DFT results

[PBEsol+DMFT] CoPt2Ni9 (P-3m1), +1% biaxial strain in the (0001) plane: γel = 231.6 mJ/(mol K²)
[PBEsol+DMFT] RhCu4Al5 (P4/mmm): γel = 6.26 mJ/(mol K²)
[PBEsol+DMFT] CrRh4 (I4/m): γel = 35.245 mJ/(mol K²)
[PBEsol+DMFT] Zr2VWCo2Si4 (C222): γel = 70.59 mJ/(mol K²)